Computed values

Within GGA-PBEsol, MoRh [#123] is found to have a density of states within about 0.2 eV of the Fermi level of 0.533 states/eV per atom, a mean Fermi velocity of 7.087 10⁵ m/s, a Drude plasma energy (mean over directions) of 7.515 eV, a Drude plasma energy (in the basal plane) of 7.702 eV, a Drude plasma energy (along c) of 7.125 eV and a resistivity times mean free path, ρλ (mean over directions) of 7.032 10⁻¹⁶ Ω m².
Ga4AlN2Sb3 [#160] was studied in DFT-LDA, where its density of states within about 0.2 eV of the Fermi level equals 0.184 states/eV per atom.
Within r²SCAN, NiAs-type ScTe [#194] (-2% biaxial strain in the (11-20) plane) is found to have a density of states within about 0.2 eV of the Fermi level of 0.759 states/eV per atom, an energy relative to the unstrained cell of 7.785 meV/atom and a mean in-plane stress, positive in tension of -2.320 GPa.
I [#139] (at 4 GPa) was studied in DFT-LDA, where its density of states within about 0.2 eV of the Fermi level equals 0.469 states/eV per atom and its mean Fermi velocity equals 12.84 10⁵ m/s.
GeP [#166] was studied in DFT-LDA, where its density of states within about 0.2 eV of the Fermi level equals 0.083 states/eV per atom.
Within DFT-LDA, MgAu8 [#139] is found to have a density of states within about 0.2 eV of the Fermi level of 0.331 states/eV per atom.
Within vdW-DF-cx, Sc3Sn [#221] is found to have a density of states within about 0.2 eV of the Fermi level of 2.004 states/eV per atom and a mean Fermi velocity of 1.779 10⁵ m/s.
Within DFT-LDA, a (100) film of Pt2Ag5 (about 9 Å thick ({310} on the underlying cubic axes)) (remark: doubtful) is found to have a density of states within about 0.2 eV of the Fermi level of 0.320 states/eV per atom.
Within GGA-PBEsol, Y2CoNi4Si3 [P-4m2] is found to have a density of states within about 0.2 eV of the Fermi level of 0.826 states/eV per atom, a spin polarisation near the Fermi level of -21.05 %, a largest spin moment on one atom of 1.493 μB, a magnetocrystalline anisotropy (positive for an easy axis) of -0.041 meV/atom, a magnetocrystalline anisotropy per volume (positive for an easy axis) of -0.456 MJ/m³ and an orbital moment of the most magnetic element of 0.101 μB.
CuCo5 [Cmmm] (+0.75% biaxial strain in the (100) plane) was studied in HSE (remark: doubtful: the cells may be in different spin or electronic states, so their differences needn't come from the stated change), where its density of states within about 0.2 eV of the Fermi level equals 0.329 states/eV per atom, its spin polarisation near the Fermi level equals -40.36 % and its largest spin moment on one atom equals 2.087 μB.
Within GGA-PBEsol, W3N2 [#167] is found to have a density of states within about 0.2 eV of the Fermi level of 0.475 states/eV per atom.
Within DFT-LDA, the (11-20) surface plane of BaCaCu2Si2 [#164] (8.2 Å film) is found to have a density of states within about 0.2 eV of the Fermi level of 0.929 states/eV per atom.
RuPd2NiGe2 [#115] was studied in SOGGA, where its density of states within about 0.2 eV of the Fermi level equals 0.785 states/eV per atom, its shear modulus (Hill average) equals 43.93 GPa, its Young's modulus (Hill average) equals 122.7 GPa, its elastic constant C11 equals 215.9 GPa, its elastic constant C12 equals 182.7 GPa and its elastic constant C13 equals 168.5 GPa.
Sc2PbSb [#166] was studied in r2SCAN+rVV10, where its density of states within about 0.2 eV of the Fermi level equals 0.428 states/eV per atom and its mean Fermi velocity equals 5.417 10⁵ m/s.
Within r²SCAN, Sr6PtAg [#38] is found to have a density of states within about 0.2 eV of the Fermi level of 0.808 states/eV per atom.
ScPd2Ga4 [#166] was studied in optB88-vdW, where its density of states within about 0.2 eV of the Fermi level equals 0.372 states/eV per atom.
Within rMS-RPBEl, In [#223] is found to have a density of states within about 0.2 eV of the Fermi level of 0.512 states/eV per atom.
SrRhO3 [#74] was studied in DFT-LDA, where its density of states within about 0.2 eV of the Fermi level equals 0.877 states/eV per atom, its spin polarisation near the Fermi level equals -12.90 % and its largest spin moment on one atom equals 0.295 μB.
HfNiAl [#189] (-1.2% uniaxial strain along [1-100]) was studied in r²SCAN, where its density of states within about 0.2 eV of the Fermi level equals 0.401 states/eV per atom and its uniaxial stress, positive in tension equals -1.131 GPa.
Within r²SCAN, the (10-11) surface plane of Fe6Ga [#166] (10.2 Å film) is found to have a density of states within about 0.2 eV of the Fermi level of 0.540 states/eV per atom, a spin polarisation near the Fermi level of -39.68 % and a largest spin moment on one atom of 3.059 μB.
BaZnIn3 [#119] was studied in DFT-LDA, where its density of states within about 0.2 eV of the Fermi level equals 0.325 states/eV per atom.
TiMoPt4Ag2 [#115] was studied in HSE, where its density of states within about 0.2 eV of the Fermi level equals 0.256 states/eV per atom, its spin polarisation near the Fermi level equals 77.38 % and its largest spin moment on one atom equals 2.752 μB.
Within GGA-PBEsol, VBiO3 [Pm-3m] (remark: not the ground state) is found to have a density of states within about 0.2 eV of the Fermi level of 0.734 states/eV per atom, a spin polarisation near the Fermi level of 60.26 % and a largest spin moment on one atom of 1.124 μB.
CaLa2Ir [#166] was studied in r2SCAN+rVV10, where its density of states within about 0.2 eV of the Fermi level equals 0.904 states/eV per atom and its mean Fermi velocity equals 3.363 10⁵ m/s.
GeSi7C2 [#160] (-3% biaxial strain in the (0001) plane) was studied in OFR2, where its density of states within about 0.2 eV of the Fermi level equals 0.136 states/eV per atom, its energy relative to the unstrained cell equals 19.09 meV/atom and its mean in-plane stress, positive in tension equals -6.072 GPa.
Within r²SCAN, SrPdAs [P63/mmc] (on the lattice of SrPdP) is found to have a density of states within about 0.2 eV of the Fermi level of 0.502 states/eV per atom.
SrMgAg2In2 [#164] (+4.5% shear strain between [1-100] and [0001]) was studied in r²SCAN, where its density of states within about 0.2 eV of the Fermi level equals 0.395 states/eV per atom, its energy relative to the unstrained cell equals 2.644 meV/atom and its shear stress equals 0.787 GPa.
Within HSE, the (11-20) surface plane of Co4NiCu [#156] (7.4 Å film) (remark: doubtful: the run may have ended in a false, metastable or unconverged electronic or spin state) is found to have a density of states within about 0.2 eV of the Fermi level of 0.243 states/eV per atom, a spin polarisation near the Fermi level of 15.80 % and a largest spin moment on one atom of 2.184 μB.
Within HSE, the (110) surface plane of MoP [#109] (7.9 Å film) is found to have a density of states within about 0.2 eV of the Fermi level of 0.521 states/eV per atom.
Within HSE12s, Nb2Pd [#69] is found to have a density of states within about 0.2 eV of the Fermi level of 0.567 states/eV per atom and a mean Fermi velocity of 6.072 10⁵ m/s.
Within HSE, Zr6MnSn2 [#189] (at 8 GPa) is found to have a density of states within about 0.2 eV of the Fermi level of 0.827 states/eV per atom.
RuCoPbO6 [#149] (at 4 GPa) was studied in GGA-PBEsol, where its density of states within about 0.2 eV of the Fermi level equals 0.431 states/eV per atom, its spin polarisation near the Fermi level equals 32.76 % and its largest spin moment on one atom equals 0.537 μB.